Heusler Ni2NbGa (Fm-3m), temperature: 1600 by PET-MAD, by classical dynamics => mean linear thermal expansion from 300 K to 1600 K in dynamics under a universal potential 12.5 10⁻⁶/K